Simulation summary

1L phosphorene in contact with Td-MoTe2 was studied in r2SCAN+rVV10, where its unrelaxed separation energy per unit area equals 0.298 J m⁻², its interfacial spacing equals 3.41 Å, its work function Φ of the contact equals 4.75 eV and its vacuum level with the sheet relative to that without it equals 0.127 eV.
Within r2SCAN+rVV10, C3H5N5O2 [#15] is found to have an energy spacing of the two uppermost valence bands of 0.00 eV.
Cr1 F6 K1 [#148] was studied in r2SCAN + spin-orbit coupling, where its spin magnetisation equals 0.11 T.
Within r2SCAN+rVV10 shifted to the HSE06 gap, Cs2Li2TiSe4 [C222] is found to have a real part of the refractive index for E ∥ a at 589 nm of 2.26, a b-axis refractive index at 589 nm of 2.23 and a refractive index along the c axis at 589 nm of 2.25.
Bi1 Cu2 Li1 O4 [#129] was studied in DFT-r2SCAN, where its electron effective mass m* equals 2.10 m0.
Cr1 O4 Sn1 [#12] was studied in r2SCAN+U, where its first-neighbor distance r(Cr–O) equals 1.89 Å and its first-neighbor distance r(Sn–O) equals 2.03 Å.
In experiments on O2 Si1 (amorphous, fused quartz), the bulk modulus is 36.4 GPa (ultrasonic). O2 Si1 [#167] was studied in DFT-r2SCAN, where its B0 equals 130 GPa.
Within PBEsol+SOC, Ag1 Cu2 Ru1 [#10] is found to have a density of electronic states g(E) within roughly 0.2 eV on either side of the Fermi level of 0.448 states/eV per atom.